tetragonal ordered Ba<sub>0.75</sub>Sr<sub>0.25</sub>S(111) (No. 123), terminated by a half layer of BaS over BaS and SrS, from the bulk band edges; r2SCAN+rVV10; surface ionization energy 4.6 eV
As2SeS2 (P21/c), (101) surface, ending in half a plane of As2S2 over AsSeS, from the bulk band edges; r2SCAN+rVV10; surface ionization energy 5.6 eV
CaAlSiO4F (C2/c), (100) surface, ending in O over O and CaAlSiF, from the bulk band edges; HSE06; surface ionization energy 8.2 eV
TiNbSbO6 (P-1), (01-1) surface, ending in O (out of NbO) over O, O, Nb (out of NbO) and Sb, from the bulk band edges; r2SCAN; surface ionization energy 7.6 eV